Simulation summary

rVV10 gives rhombohedral arsenic telluride (-3% uniaxial strain parallel to [0001]) an energy relative to the unstrained cell of 2.902 meV/atom and a uniaxial stress, positive in tension of -1.075 GPa.
MACE-MPA-0 (machine-learned potential) gives cubic platinum dioxide (PtO2) (Pa-3) (+2.4% biaxial strain in (111), no Poisson relaxation) an energy relative to the unstrained cell of 16.82 meV/atom and a mean in-plane stress, positive in tension of 10.35 GPa.
PBEsol predicts that tetragonal K2CdTiO4 (I-4) (sheared by +3.38% between the [001] and [110] axes) has an energy relative to the unstrained cell of 1.448 meV/atom and a shear stress of 0.793 GPa.
Stillinger-Weber (force field) predicts that Cd3Zn3S2Te4 (Cm) (+1% biaxial strain in the (001) plane) has an energy relative to the unstrained cell of 1.884 meV/atom and a mean in-plane stress, positive in tension of 1.079 GPa.
optPBE-vdW gives B2 potassium hydride (under biaxial strain of +2.4% in the (001) plane) an energy relative to the unstrained cell of 3.105 meV/atom and a mean in-plane stress, positive in tension of 1.168 GPa.
PBEsol predicts that hexagonal SrPdCu4 (P-6m2) (under biaxial strain of -0.75% in the (0001) plane) has an energy relative to the unstrained cell of 1.467 meV/atom and a mean in-plane stress, positive in tension of -1.312 GPa.
r2SCAN+D3(BJ) gives 4H-tin disulfide (P63mc) (under biaxial strain of +2% in the (0001) plane) an energy relative to the unstrained cell of 8.729 meV/atom and a mean in-plane stress, positive in tension of 3.002 GPa.
r²SCAN predicts that triclinic CsSiS3 (P-1) (-1.5% uniaxial strain parallel to [100]) has an energy relative to the unstrained cell of 1.613 meV/atom and a uniaxial stress, positive in tension of -1.199 GPa.
PBEsol gives rhombohedral PbB2SnO6 (R-3) (+2% uniaxial strain parallel to [0001]) an energy relative to the unstrained cell of 1.100 meV/atom and a uniaxial stress, positive in tension of 1.471 GPa.
r²SCAN gives orthorhombic Ca4SSe3 (Cmmm) (under biaxial strain of -1.2% in the (001) plane) an energy relative to the unstrained cell of 2.640 meV/atom and a mean in-plane stress, positive in tension of -1.421 GPa.
PET-MAD-S 1.6+D3(BJ) (machine-learned potential) predicts that rhombohedral FrBe2BO3F2 (R32) (+2% biaxial strain in (0001), no Poisson relaxation) has an energy relative to the unstrained cell of 8.238 meV/atom and a mean in-plane stress, positive in tension of 4.522 GPa.
PBEsol gives trigonal ZnHgSSe (P3m1) (under biaxial strain of -1.5% in the (10-10) plane) an energy relative to the unstrained cell of 3.547 meV/atom and a mean in-plane stress, positive in tension of -1.435 GPa.
SevenNet-l3i5 (machine-learned potential) predicts that L12 TiPd3 (under biaxial strain of -2% in the (001) plane) has an energy relative to the unstrained cell of 8.389 meV/atom and a mean in-plane stress, positive in tension of -4.628 GPa.
PET-OMat-S (machine-learned potential) predicts that Nb7Ni (R-3m) (-1% uniaxial strain along [11-20]) has an energy relative to the unstrained cell of 0.394 meV/atom and a uniaxial stress, positive in tension of -0.728 GPa.
LDA predicts that calcite-type indium borate (-1% uniaxial strain parallel to [1-100]) has an energy relative to the unstrained cell of 0.744 meV/atom and a uniaxial stress, positive in tension of -2.291 GPa.
PET-OMAD-S (machine-learned potential) gives rhombohedral Au4In3Sn3Sb2 (R3m) (under biaxial strain of +0.5% in the (0001) plane) an energy relative to the unstrained cell of 0.082 meV/atom and a mean in-plane stress, positive in tension of 0.098 GPa.